| crystal | space group | system | method | result |
|---|---|---|---|---|
| tetragonal Hf$_{2}$PdRuSb$_{2}$ | I$\bar{4}$2d | at 300 K | r2SCAN | cubic forces at classical thermal displacements percent of harmonic 13; four phonon percent of heat carrying phonons scattering 3; tunnelling percent of conductivity 3 |
| monoclinic CuGeO$_{3}$ (copper germanate) | C2/m | at 300 K | r2SCAN+rVV10 | cubic forces at classical thermal displacements percent of harmonic 17; four phonon percent of heat carrying phonons scattering 6; tunnelling percent of conductivity 2 |
| monoclinic B$_{2}$Li$_{3}$O$_{6}$Y | P2$_{1}$/c | at 300 K | r2SCAN | cubic forces at classical thermal displacements percent of harmonic 14; four phonon percent of heat carrying phonons scattering 8; tunnelling percent of conductivity 17 |
| trigonal GaHRbSb | P3m1 | at 300 K | r2SCAN+rVV10 | cubic forces at classical thermal displacements percent of harmonic 22; four phonon percent of heat carrying phonons scattering 17; tunnelling percent of conductivity 2 |
| monoclinic Ba$_{4}$Co$_{6}$F$_{19}$ | C2 | at 300 K | r2SCAN+U | cubic forces at classical thermal displacements percent of harmonic 25; four phonon percent of heat carrying phonons scattering 5; tunnelling percent of conductivity 27 |
| Sc2TeSe2 | Immm | at 300 K | r2SCAN+rVV10 | cubic forces at classical thermal displacements percent of harmonic 19; four phonon percent of heat carrying phonons scattering 14; tunnelling percent of conductivity 2 |
| 8H-silicon carbide | - | at 600 K | r2SCAN | cubic forces at classical thermal displacements percent of harmonic 14; four phonon percent of heat carrying phonons scattering 3; tunnelling percent of conductivity 1 |
| Cu2NiO4 | C2/c | at 300 K | r2SCAN+U | cubic forces at classical thermal displacements percent of harmonic 16; four phonon percent of heat carrying phonons scattering 9; tunnelling percent of conductivity 5 |
| Rh2Te2IBr | Cm | at 600 K | r2SCAN+rVV10 | cubic forces at classical thermal displacements percent of harmonic 24; four phonon percent of heat carrying phonons scattering 8; tunnelling percent of conductivity 3 |
| InGaIrO6 | P-31c | at 600 K | r2SCAN | cubic forces at classical thermal displacements percent of harmonic 20; four phonon percent of heat carrying phonons scattering 8; tunnelling percent of conductivity 9 |
| triclinic FeMnO$_{6}$Ti$_{2}$ | P1 | at 600 K | r2SCAN+U | cubic forces at classical thermal displacements percent of harmonic 22; four phonon percent of heat carrying phonons scattering 11; tunnelling percent of conductivity 21 |
| monoclinic PRu$_{2}$Sb$_{3}$ | Pm | at 300 K | r2SCAN | cubic forces at classical thermal displacements percent of harmonic 13; four phonon percent of heat carrying phonons scattering 4; tunnelling percent of conductivity 0.00 |
| Ag1 Ge1 In1 S4 | I-4, no. 82 | at 600 K | r2SCAN+rVV10 | cubic forces at classical thermal displacements percent of harmonic 27; four phonon percent of heat carrying phonons scattering 34; tunnelling percent of conductivity 15 |
| orthorhombic AlCa$_{3}$Sb$_{3}$ | Pnma | at 300 K | r2SCAN+rVV10 | cubic forces at classical thermal displacements percent of harmonic 20; four phonon percent of heat carrying phonons scattering 5; tunnelling percent of conductivity 8 |
| hexagonal LaCl3 | P63/m | at 600 K | r2SCAN+rVV10 | cubic forces at classical thermal displacements percent of harmonic 25; four phonon percent of heat carrying phonons scattering 9; tunnelling percent of conductivity 17 |
| orthorhombic lanthanum ytterbium oxide | Pnma | at 300 K | r2SCAN | cubic forces at classical thermal displacements percent of harmonic 15; four phonon percent of heat carrying phonons scattering 18; tunnelling percent of conductivity 15 |
| D0a NbNi$_{3}$ | - | at 300 K | r2SCAN | cubic forces at classical thermal displacements percent of harmonic 14; four phonon percent of heat carrying phonons scattering 10; tunnelling percent of conductivity 2 |
| triclinic CaCrO$_{7}$P$_{2}$ | P$\bar{1}$ | at 600 K | r2SCAN+U | cubic forces at classical thermal displacements percent of harmonic 19; four phonon percent of heat carrying phonons scattering 34; tunnelling percent of conductivity 50 |
| orthorhombic FeGaO$_{4}$Zn | Imma | at 600 K | r2SCAN+U | cubic forces at classical thermal displacements percent of harmonic 22; four phonon percent of heat carrying phonons scattering 8; tunnelling percent of conductivity 7 |
| PtTe2 | P-3m1 | at 600 K | r2SCAN+rVV10 | cubic forces at classical thermal displacements percent of harmonic 25; four phonon percent of heat carrying phonons scattering 12; tunnelling percent of conductivity 1 |
| tetragonal Ca$_{4}$SnTe$_{5}$ | I4/mmm | at 300 K | r2SCAN+rVV10 | cubic forces at classical thermal displacements percent of harmonic 21; four phonon percent of heat carrying phonons scattering 20; tunnelling percent of conductivity 6 |
| Sr2Mn2O5 | Pbam | at 600 K | r2SCAN+U | cubic forces at classical thermal displacements percent of harmonic 22; four phonon percent of heat carrying phonons scattering 13; tunnelling percent of conductivity 22 |
| BaMgF4 | Cmc21 | at 300 K | r2SCAN | cubic forces at classical thermal displacements percent of harmonic 19; four phonon percent of heat carrying phonons scattering 16; tunnelling percent of conductivity 27 |
| orthorhombic As$_{4}$GeZn$_{2}$ | Pnma | at 600 K | r2SCAN | cubic forces at classical thermal displacements percent of harmonic 25; four phonon percent of heat carrying phonons scattering 12; tunnelling percent of conductivity 10 |
| monoclinic lithium boron nitride | - | at 300 K | r2SCAN | cubic forces at classical thermal displacements percent of harmonic 19; four phonon percent of heat carrying phonons scattering 20; tunnelling percent of conductivity 32 |
| orthorhombic BaClO$_{3}$V | Pnma | at 600 K | r2SCAN | cubic forces at classical thermal displacements percent of harmonic 22; four phonon percent of heat carrying phonons scattering 18; tunnelling percent of conductivity 25 |
| Ca2LaAgF8 | I4/mmm | at 300 K | r2SCAN | cubic forces at classical thermal displacements percent of harmonic 22; four phonon percent of heat carrying phonons scattering 10; tunnelling percent of conductivity 17 |
| monoclinic B$_{2}$MnO$_{4}$ | C2/c | at 600 K | r2SCAN+U | cubic forces at classical thermal displacements percent of harmonic 16; four phonon percent of heat carrying phonons scattering 14; tunnelling percent of conductivity 16 |
| GeS2 | Ibam | at 300 K | r2SCAN+rVV10 | cubic forces at classical thermal displacements percent of harmonic 16; four phonon percent of heat carrying phonons scattering 23; tunnelling percent of conductivity 2 |
| monoclinic Ge$_{3}$Ni$_{2}$O$_{8}$ | C2/m | at 300 K | r2SCAN+U | cubic forces at classical thermal displacements percent of harmonic 13; four phonon percent of heat carrying phonons scattering 3; tunnelling percent of conductivity 2 |
| monoclinic O$_{6}$Pt$_{2}$Sn | C2/m | at 600 K | r2SCAN+rVV10 | cubic forces at classical thermal displacements percent of harmonic 17; four phonon percent of heat carrying phonons scattering 9; tunnelling percent of conductivity 1 |
| orthorhombic HgMg$_{2}$S$_{3}$ | Fdd2 | at 300 K | r2SCAN | cubic forces at classical thermal displacements percent of harmonic 24; four phonon percent of heat carrying phonons scattering 22 |